| formula | space group | method | E − E(Pmmn) [meV atom⁻¹] |
|---|---|---|---|
| MoCu3 | P6_3/mmc, #194 | MACE-MPA-0 (machine-learned potential) | 1.47 |